First-principles data

[r²SCAN] NbVAu (space group No. 2) (remark: metallic, and in good metals electrons carry most of the heat): bulk/shear modulus ratio = 3.21, longitudinal sound velocity v_L = 4.37 km s⁻¹, transverse acoustic velocity = 2.05 km s⁻¹, average speed of sound = 2.31 km s⁻¹, Debye temperature θ_D = 271 K, minimum lattice thermal conductivity = 0.73 W m-1 K-1